Simulation summary

compound  symmetry  case  method  remark  result
Cd0.25Zn0.75O/Mg0.375Zn0.625O on ZnO(10−10)  -  -  HSE06 + SOC  this method failed a lab check: barrier for holes  valence band offset of Cd₀.₂₅Zn₀.₇₅O with respect to Mg₀.₃₇₅Zn₀.₆₂₅O 0.415 eV
Ru₄Cu₃O₁₂  Im3̄, #204  Sn incorporated on the Ru sublattice, x_Sn = 12.5%  HSE06  -  electronic DOS in a window of about ±0.4 eV centered on the Fermi energy 0.151 states/eV per atom
calcite-type FeBO₃  R3̄c, #167  DFT+U geometry obtained with the r2SCAN functional  PBE0  -  theoretical lowest direct bandgap 4.44 eV
HfFeAl₂  Pnma, #62  -  r²SCAN  -  partial DOS of Hf 5d states at EF per eV and Hf atom 0.52; partial DOS of Fe 3d states at EF per eV and Fe atom 0.71; partial DOS of Al 3p states at EF per eV and Al atom 0.15